Computed values

When monoclinic Cu2HgS2Te2Zr in C2 is calculated with r²SCAN, the cell volume V is 407.5 Å³ and the number of formula units Z is 2.

We ran PBEsol on rhombohedral Ga2S3 in R-3c and found that its volume of the conventional unit cell (hexagonal axes) is 538.6 Å³ and its number of formula units Z is 6.

We ran PW91 on orthorhombic AuNiSn8 in C222 and found that its unit cell volume (20 atoms) is 505.2 Å³.

We ran PBE on double perovskite Ba2NbO6Sc in Fm-3m and found that its volume of the conventional unit cell (Z = 4) is 568.8 Å³.

When trigonal MnSe2Zn in P-3m1 is calculated with PBEsol, the volume of the conventional unit cell is 74.67 Å³ and the number of atoms in the cell is 4.

We ran r²SCAN on trigonal B2Ba3O12Ti3 in P31m and found that its unit cell volume is 258.0 Å³ and its number of formula units Z is 1.

We ran PBE on Bh CoPt in P-6m2 and found that its volume of the conventional unit cell (Z = 1) is 27.37 Å³.

When SrPt4O8 in R-3m is calculated with PBEsol, the cell volume (hexagonal axes) is 596.4 Å³ and the number of atoms in the cell is 39.

We ran PBEsol on orthorhombic SSc4 in Cmce and found that its cell volume is 444.8 Å³ and its number of atoms in the cell is 20.

When monoclinic Ge7Sn5 in C2 is calculated with revTPSS, the unit cell volume (Z = 2) is 576.9 Å³.

When tetragonal Cu12Ga3Rh in P4/mmm is calculated with r²SCAN, the cell volume (Z = 1) is 194.1 Å³.

We ran r²SCAN on orthorhombic BaGaPt3Si in Cmcm and found that its cell volume is 530.9 Å³, its number of atoms in the cell is 24 and its volume per atom is 22.12 Å³.

When tetragonal Au2Ge2Y in I4/mmm is calculated with r²SCAN, the volume of the conventional unit cell (10 atoms) is 197.7 Å³.

When CrNbTe4 in Cmmm is calculated with MACE-MPA-0 (machine-learned potential), the volume of the unit cell is 334.3 Å³ and the number of atoms in the cell is 12.

We ran LDA on LiIO3 in P63 and found that its cell volume (Z = 2) is 119.9 Å³ and its volume per atom is 11.99 Å³.

When tetragonal GaH4Rb in I-4m2 is calculated with MACE-MPA-0+D3(BJ) (machine-learned potential), the unit cell volume (12 atoms) is 199.0 Å³.

We ran r²SCAN on triclinic AuLa4O18Si5 in P1 and found that its unit-cell volume is 403.2 Å³ and its number of atoms in the cell is 28.

When rhombohedral Bi2S2Te in R-3m is calculated with HSE06+D3, the unit cell volume (hexagonal axes) is 448.4 Å³ and the number of atoms in the cell is 15.

When LuScH2Cl2 in R3m is calculated with r2SCAN+rVV10, the unit-cell volume (hexagonal axes, 18 atoms) is 289.6 Å³.

When monoclinic Ag6AlGaSr2 in C2/m is calculated with r²SCAN, the cell volume V is 475.4 Å³ and the number of atoms in the cell is 20.

When SrO2 in C2/c is calculated with AM05, the conventional cell volume is 182.0 Å³ and the number of atoms in the cell is 12.

When HgCd3Ge2Si2P8 in P-4 is calculated with r²SCAN, the unit-cell volume is 349.1 Å³ and the number of atoms in the cell is 16.

We ran HSE06 on LaAu4Pd in F-43m and found that its unit cell volume (24 atoms) is 480.3 Å³.

When orthorhombic Ac2Pt3Si5 in Ibam is calculated with r²SCAN, the volume of the conventional unit cell is 760.8 Å³ and the number of formula units Z is 4.